Calculated properties

r2SCAN+rVV10 predicts that HgP2 (P63/mmc) has a mass that the first step takes up as O2 of 30.5 %.